Calculated properties

B2 AgMg (#221) was studied in DFT-PBEsol, where its unit-cell volume equals 35.42 Å³, its number of formula units Z equals 1 and its volume per atom equals 17.71 Å³. Within MS-B86bl, Cu4ScMg (#216) is found to have a unit-cell volume of 346.9 Å³ and a number of formula units Z of 4. Within DFT-PBEsol, Al2TiLa3O9 (#164) is found to have a unit-cell volume (Z = 1) of 168.3 Å³. Au3Y2Ca2 (#166) was studied in PET-MAD-S 1.6 (machine-learned potential), where its unit-cell volume (hexagonal axes, 21 atoms) equals 552.9 Å³ and its volume per atom equals 26.33 Å³. FePS (#31) was studied in DFT-r2SCAN, where its unit-cell volume (Z = 2) equals 80.58 Å³. Within EAM (force field), Pd2Co5Fe (#156) is found to have a unit-cell volume of 98.10 Å³ and a number of formula units Z of 1. Within HISS, ZrTi3Pd12 (P-3m1) is found to have a unit-cell volume (16 atoms) of 238.9 Å³ and a volume per atom of 14.93 Å³. Within DFT-PBEsol, Cs2SnGeBr6 (P4/m) is found to have a unit-cell volume of 353.4 Å³ and a number of atoms in the cell of 10. Nb2LuK3O8 (#164) was studied in DFT-PBEsol, where its unit-cell volume (14 atoms) equals 238.1 Å³. Eu2Pt2O7 (Fd-3m) was studied in DFT-r2SCAN, where its unit-cell volume equals 1094 Å³, its number of atoms in the cell equals 88 and its volume per atom equals 12.43 Å³. Within DFT-PBEsol, Sn2LaRbS6 (#123) is found to have a unit-cell volume of 245.9 Å³, a number of atoms in the cell of 10 and a volume per atom of 24.59 Å³. Within r2SCAN+rVV10, CeTe2S (#63) is found to have a unit-cell volume of 450.1 Å³ and a number of atoms in the cell of 16. HfSiO4 (#5) was studied in SevenNet-l3i5 (machine-learned potential), where its unit-cell volume (24 atoms) equals 491.2 Å³. CsCuBr3 (I4/mmm) was studied in DFT-PBEsol, where its unit-cell volume equals 583.2 Å³ and its number of atoms in the cell equals 20. LuCaNaH6 (#174) was studied in r2SCAN+rVV10, where its unit-cell volume (Z = 1) equals 95.68 Å³. Within DFT-r2SCAN, AgFeNa3H6 (#166) is found to have a unit-cell volume (hexagonal axes) of 406.9 Å³ and a number of formula units Z of 3. Within SevenNet-l3i5 (machine-learned potential), ZnPtAg2 (#123) (remark: doubtful: it relaxed to a cell whose proportions differ from the given one's by over 8%) is found to have a unit-cell volume of 67.26 Å³ and a number of formula units Z of 1. ZnLi2Br3Cl (#8) was studied in SG4, where its unit-cell volume (14 atoms) equals 367.6 Å³ and its volume per atom equals 26.26 Å³. Ga5Co6Fe (#65) was studied in DFT-r2SCAN, where its unit-cell volume (Z = 2) equals 279.4 Å³. PdCo (#166) was studied in MEAM (force field), where its unit-cell volume (hexagonal axes, Z = 3) equals 78.96 Å³. Ga3In3Sc2N8 (#156) was studied in DFT-PBEsol, where its unit-cell volume equals 217.5 Å³ and its number of atoms in the cell equals 16. 1T-RhTe2 was studied in vdW-DF-cx, where its unit-cell volume (3 atoms) equals 70.77 Å³. Within r2SCAN-L, Zn2Ni6N (#225) is found to have a unit-cell volume of 386.3 Å³, a number of atoms in the cell of 36 and a volume per atom of 10.73 Å³. Within DFT-PBEsol, Sc3B2N5 (#119) is found to have a unit-cell volume of 207.1 Å³ and a number of atoms in the cell of 20.